crystal  space group  theory  remark  ΔEf [eV per atom]  experiment
triclinic WAg4Te4  P1, triclinic  r²SCAN+rVV10  -  0.09  -
triclinic Yb2Cu3Te4O12Cl4  P-1, triclinic  r²SCAN+U+rVV10  -  -1.60  -
hexagonal AlPtPdY  P6_3mc, hexagonal  DFT (r2SCAN)  -  -1.14  -
tetragonal VNi2AgS4  P-42m, tetragonal  DFT (r2SCAN)  doubtful: it includes the strain energy of another functional's geometry  -0.64  -
cubic Au7Fe  Fm-3m, cubic  DFT (r2SCAN)  -  0.08  -
wurtzite BeS  P6_3mc, hexagonal  DFT (r2SCAN)  -  -1.21  BeS (sphalerite, F-43m): formation enthalpy -56.1 kcal/mol (powder)
orthorhombic Ta2MnCaN4  Cmcm, orthorhombic  DFT (r2SCAN)  -  -1.14  -
cubic AlNaCs2F6  Fm-3m, cubic  DFT-PBEsol  -  -3.18  -